Calculated properties

LaRu2Ga2C [P4/mmm]; r2SCAN meta-GGA; unit cell volume 96.43 Å³; number of atoms in the cell 6
TiW3CN3 [P3m1]; MACE-MPA-0 (machine-learned potential); unit cell volume (Z = 1) 80.38 Å³
Ti2CSi [R-3m]; DFT (PBEsol); unit cell volume (hexagonal axes) 152.8 Å³; number of atoms in the cell 12
HfVSe4 [P4/mmm]; DFT (PBE); unit cell volume (Z = 1) 131.5 Å³
Cs2CdSbH [P21/m]; DFT-LDA; unit cell volume (Z = 2) 347.0 Å³; volume per atom 34.70 Å³
HfCu3S4 [P-43m]; r²SCAN-L; unit cell volume 170.6 Å³; number of formula units Z 1
Ba2YBiO2Te3 [Cm]; r2SCAN meta-GGA; unit cell volume 541.3 Å³; number of formula units Z 2; volume per atom 30.07 Å³
NaBi5Ta4O18 [Cm]; r2SCAN meta-GGA; unit cell volume 757.7 Å³; number of formula units Z 2; volume per atom 13.53 Å³
Ti8AlGa5 [C2/m]; DFT (PBEsol); unit cell volume 429.4 Å³; number of formula units Z 2
Ba2ScNbO6 [P4/mmm]; r2SCAN meta-GGA; unit cell volume (Z = 1) 140.7 Å³; volume per atom 14.07 Å³
CSe [P213]; rev-vdW-DF2 (remark: doubtful: two programs disagree under rev-vdW-DF2); unit cell volume 185.7 Å³; number of formula units Z 4
face-centered cubic zirconium; CHGNet 0.3.0 (machine-learned potential); unit cell volume (4 atoms) 93.67 Å³